Computed values

Task: estimate the PBEsol+DMFT result for the WTiSiGe3 (100) surface in No. 5 (6.3 Å thin film).
Answer: electronic specific heat coefficient C_el/T 10.620 mJ/(mol K²)

Task: estimate the PBEsol+DMFT result for V3PdN in No. 221.
Answer: electronic specific heat coefficient C_el/T 16.855 mJ/(mol K²)

Q: What does PBEsol+DMFT give for ZrV5Ga2N2 in Amm2?
A: The electronic specific heat coefficient C_el/T is 26.30 mJ/(mol K²).

Task: estimate the PBEsol+DMFT result for MnGa2Al6 in No. 190.
Answer: electronic specific heat coefficient C_el/T 7.335 mJ/(mol K²)

Q: What does PBEsol+DMFT give for Nb2Cu3 in I4/mmm?
A: The electronic specific heat coefficient C_el/T is 9.750 mJ/(mol K²).

Q: What does PBEsol+DMFT give for the Ti6C2O (001) surface in No. 136 (9.2 Å thin film)?
A: The electronic specific heat coefficient C_el/T is 20.349 mJ/(mol K²).

Q: What does PBEsol+DMFT give for Ti2GeN in No. 166?
A: The electronic specific heat coefficient C_el/T is 6.572 mJ/(mol K²).

Task: estimate the PBEsol+DMFT result for a thin (001)-oriented layer of Cr3Co (~8 Å thick ({110} of the parent cubic lattice)).
Answer: electronic specific heat coefficient C_el/T 39.188 mJ/(mol K²)

Task: estimate the PBEsol+DMFT result for 1T-NbSe2 (-0.75% uniaxial deformation along [1-100]).
Answer: electronic specific heat coefficient C_el/T 4.968 mJ/(mol K²)
In the lab, unstrained NbSe2 (2H, P63/mmc) shows a Sommerfeld coefficient of 18.51 mJ/(mol K²).

Q: What does PBEsol+DMFT give for Ta2MoN3 in No. 155 (+1% uniaxial deformation along [0001])?
A: The electronic specific heat coefficient C_el/T is 6.408 mJ/(mol K²).

Q: What does PBEsol+DMFT give for ordered Zr0.5Ti0.5NiGe2 in No. 99?
A: The electronic specific heat coefficient C_el/T is 6.660 mJ/(mol K²).

Q: What does PBEsol+DMFT give for Co3CuNi4 in No. 10?
A: The electronic specific heat coefficient C_el/T is 162.88 mJ/(mol K²).

Q: What does PBEsol+DMFT give for the (11-20) surface of V2AlN in P63/mmc (4.3 Å film)?
A: The electronic specific heat coefficient C_el/T is 9.356 mJ/(mol K²).

Q: What does PBEsol+DMFT give for Nb3Co2Al3 in No. 189 (at the lattice parameters of Nb3Co2In3)?
A: The electronic specific heat coefficient C_el/T is 36.216 mJ/(mol K²).

Q: What does PBEsol+DMFT give for Ti3Te4 in No. 148 (biaxially strained by -1% in the (0001) plane)?
A: The electronic specific heat coefficient C_el/T is 19.866 mJ/(mol K²).

Q: What does PBEsol+DMFT give for YFeC2 in No. 9?
A: The electronic specific heat coefficient C_el/T is 9.596 mJ/(mol K²).

Q: What does PBEsol+DMFT give for Nb5VN3 in Cm?
A: The electronic specific heat coefficient C_el/T is 11.619 mJ/(mol K²).

Task: estimate the PBEsol+DMFT result for RbCo2Se2 in No. 139.
Answer: electronic specific heat coefficient C_el/T 34.810 mJ/(mol K²)

Task: estimate the PBEsol+DMFT result for CrRuFe2 in No. 123 (+0.8% uniaxial deformation along [110]).
Answer: electronic specific heat coefficient C_el/T 20.376 mJ/(mol K²)

Q: What does PBEsol+DMFT give for RuAu in No. 129?
A: The electronic specific heat coefficient C_el/T is 4.712 mJ/(mol K²).

Q: What does PBEsol+DMFT give for Mn3FeB3C in No. 6 (biaxially strained by +0.8% in the (001) plane)?
A: The electronic specific heat coefficient C_el/T is 61.208 mJ/(mol K²).

Q: What does PBEsol+DMFT give for FeS2I in No. 12 (biaxially strained by +4.5% in the (001) plane)?
A: The electronic specific heat coefficient C_el/T is 13.088 mJ/(mol K²).

Q: What does PBEsol+DMFT give for Hf5Pd3 in No. 123?
A: The electronic specific heat coefficient C_el/T is 15.408 mJ/(mol K²).

Task: estimate the PBEsol+DMFT result for the Zr5MnSb2 (100) surface in No. 140 (11.0 Å thin film).
Answer: electronic specific heat coefficient C_el/T 25.128 mJ/(mol K²)